DFT results

Crystal & Space group & Functional & Result \\
\hline
Ba2GaAsO & P21/m & r²SCAN+rVV10 & Ga–O nearest-neighbor distance 1.90 Å; Ba–O nearest-neighbor distance 2.57 Å; Ga–As nearest-neighbor distance 2.76 Å \\
Al8IrZr2 & #123 & DFT (r2SCAN) & Ir–Al nearest-neighbor distance 2.49 Å; Al–Al nearest-neighbor distance 2.73 Å; Zr–Al nearest-neighbor distance 2.90 Å \\
AlZn2Hf2 & #127 & DFT (r2SCAN) & Zn–Zn nearest-neighbor distance 2.42 Å; Zn–Al nearest-neighbor distance 2.54 Å; Hf–Zn nearest-neighbor distance 2.76 Å \\
LiPmPtSn & F-43m & DFT (r2SCAN) & Li–Pm nearest-neighbor distance 2.95 Å; Li–Sn nearest-neighbor distance 2.95 Å; Pm–Pt nearest-neighbor distance 2.95 Å \\
ordered FrIn0.5Ga0.5I3 & #225 & r²SCAN+rVV10 & In–I nearest-neighbor distance 2.93 Å; Ga–I nearest-neighbor distance 3.04 Å; Fr–I nearest-neighbor distance 4.23 Å \\
AuCuPd & #63 & DFT (r2SCAN) & Cu–Cu nearest-neighbor distance 2.40 Å; Cu–Au nearest-neighbor distance 2.56 Å; Pd–Cu nearest-neighbor distance 2.67 Å \\
Cs3Ca2CdBr9 & P-3m1 & r²SCAN+rVV10 & Cd–Br nearest-neighbor distance 2.75 Å; Ca–Br nearest-neighbor distance 2.82 Å; Cs–Br nearest-neighbor distance 3.95 Å \\
Li2Pd3B & P4332 & DFT (r2SCAN) & Pd–B nearest-neighbor distance 2.14 Å; Li–Li nearest-neighbor distance 2.58 Å \\
RhFeBaP2 & #119 & DFT (r2SCAN) & Fe–P nearest-neighbor distance 2.31 Å; Rh–P nearest-neighbor distance 2.31 Å; Ba–P nearest-neighbor distance 3.42 Å \\
ordered SrMg0.5Zn1.5Au2 & #115 & DFT (r2SCAN) & Au–Zn nearest-neighbor distance 2.57 Å; Mg–Au nearest-neighbor distance 2.70 Å; Sr–Au nearest-neighbor distance 3.39 Å \\
BiAuCa4O & #107 & r²SCAN+rVV10 & Ca–O nearest-neighbor distance 2.33 Å; Ca–Au nearest-neighbor distance 2.94 Å; Ca–Bi nearest-neighbor distance 3.25 Å \\
Mo & #229 & DFT (r2SCAN) & Mo–Mo nearest-neighbor distance 2.73 Å \\
PuAcLa2O8 & #10 & DFT (r2SCAN) & Pu–O nearest-neighbor distance 1.94 Å; La–O nearest-neighbor distance 2.35 Å; Ac–O nearest-neighbor distance 2.47 Å \\
ordered Cs0.5Rb1.5NpS3 & #12 & r²SCAN+rVV10 & Np–S nearest-neighbor distance 2.53 Å; Rb–S nearest-neighbor distance 3.13 Å; Cs–S nearest-neighbor distance 3.30 Å \\
SnIn2Pd4La & #166 & DFT (r2SCAN) & Pd–In nearest-neighbor distance 2.69 Å; Pd–Sn nearest-neighbor distance 2.70 Å; La–Pd nearest-neighbor distance 3.21 Å \\
Ce5Na3Cl18 & #174 & r²SCAN+U & Na–Cl nearest-neighbor distance 2.80 Å; Ce–Cl nearest-neighbor distance 2.84 Å \\
Mn2AgTlBr6 & #15 & r²SCAN+U+rVV10 & Mn–Br nearest-neighbor distance 2.50 Å; Ag–Br nearest-neighbor distance 2.61 Å; Tl–Br nearest-neighbor distance 3.21 Å \\
Mg2Nd & #227 & DFT (r2SCAN) & Mg–Mg nearest-neighbor distance 3.07 Å; Nd–Mg nearest-neighbor distance 3.60 Å \\
InAu5La & #129 & DFT (r2SCAN) & Au–In nearest-neighbor distance 2.75 Å; Au–Au nearest-neighbor distance 2.81 Å; La–Au nearest-neighbor distance 3.13 Å \\
ZnPd2Mg6 & #164 & DFT (r2SCAN) & Mg–Zn nearest-neighbor distance 2.64 Å; Mg–Pd nearest-neighbor distance 2.72 Å \\
Ir4Rh3Ni4 & #71 & DFT (r2SCAN) & Rh–Ir nearest-neighbor distance 2.58 Å; Ni–Ir nearest-neighbor distance 2.60 Å \\
ε-NbN & - & DFT (r2SCAN) & Nb–N nearest-neighbor distance 2.21 Å \\
AmI3O9 & #14 & DFT (r2SCAN) & I–O nearest-neighbor distance 1.81 Å; Am–O nearest-neighbor distance 2.38 Å \\
C8H19AlCl2N2 & #4 & r²SCAN+rVV10 & H–C nearest-neighbor distance 1.09 Å; N–C nearest-neighbor distance 1.45 Å; N–Al nearest-neighbor distance 1.80 Å; Al–Cl nearest-neighbor distance 2.15 Å \\